DFT results

Sc3Ir2PdSn3 (P-62m) | r²SCAN | permittivity at 633 nm (ε1) 8.0 | permittivity at 633 nm (ε2) 18